Calculated properties

Ba₃LaY₂Cu₆O₁₄ (space group Fmm2); r²SCAN; Y 4d PDOS per atom integrated over occupied states: 1.2; barycentre of the filled part of the Y 4d band referenced to the Fermi energy: -3.95 eV; Cu 3d PDOS per atom integrated over occupied states: 9.2; barycentre of the filled part of the Cu 3d band referenced to the Fermi energy: -2.94 eV; O 2p PDOS per atom integrated over occupied states: 5.1; barycentre of the filled part of the O 2p band referenced to the Fermi energy: -3.17 eV
Ca₂Pd₂Al (space group Fdd2); r²SCAN; Pd 4d PDOS per atom integrated over occupied states: 9.5; barycentre of the filled part of the Pd 4d band referenced to the Fermi energy: -3.26 eV; Al 3p PDOS per atom integrated over occupied states: 2.7; barycentre of the filled part of the Al 3p band referenced to the Fermi energy: -2.30 eV
YPd₅Si (space group P4/mmm); r²SCAN; Y 4d PDOS per atom integrated over occupied states: 2.0; barycentre of the filled part of the Y 4d band referenced to the Fermi energy: -2.90 eV; Pd 4d PDOS per atom integrated over occupied states: 9.3; barycentre of the filled part of the Pd 4d band referenced to the Fermi energy: -3.18 eV; Si 3p PDOS per atom integrated over occupied states: 2.7; barycentre of the filled part of the Si 3p band referenced to the Fermi energy: -4.28 eV
TaNb6In (space group Pm-3); r²SCAN; Ta 5d PDOS per atom integrated over occupied states: 3.8; barycentre of the filled part of the Ta 5d band referenced to the Fermi energy: -1.77 eV; Nb 4d PDOS per atom integrated over occupied states: 4.2; barycentre of the filled part of the Nb 4d band referenced to the Fermi energy: -1.70 eV; In 5s PDOS per atom integrated over occupied states: 1.0; barycentre of the filled part of the In 5s band referenced to the Fermi energy: -6.45 eV
PrTmS3 (space group P21/m); r²SCAN; Pr 5d PDOS per atom integrated over occupied states: 1.8; Tm 5d PDOS per atom integrated over occupied states: 1.8; S 3p PDOS per atom integrated over occupied states: 4.7; VBM-referenced center of mass of the occupied S 3p partial DOS: -2.21 eV
La₃O₃(PO₄) (space group C2/m); r²SCAN; La 5d PDOS per atom integrated over occupied states: 1.1; VBM-referenced center of mass of the occupied La 5d partial DOS: -1.80 eV; La 4f PDOS per atom integrated over occupied states: 0.2; VBM-referenced center of mass of the occupied La 4f partial DOS: -0.95 eV; P 3p PDOS per atom integrated over occupied states: 1.0; VBM-referenced center of mass of the occupied P 3p partial DOS: -5.01 eV
Li₃MnFeO₆ (space group C2); r2SCAN+U; Mn 3d PDOS per atom integrated over occupied states: 4.8; VBM-referenced center of mass of the occupied Mn 3d partial DOS: -3.54 eV; Fe 3d PDOS per atom integrated over occupied states: 5.6; VBM-referenced center of mass of the occupied Fe 3d partial DOS: -5.36 eV; O 2p PDOS per atom integrated over occupied states: 5.0; VBM-referenced center of mass of the occupied O 2p partial DOS: -2.43 eV
ScPt₅Sb (space group P4/mmm); r²SCAN; Sb 5p PDOS per atom integrated over occupied states: 3.3; barycentre of the filled part of the Sb 5p band referenced to the Fermi energy: -4.99 eV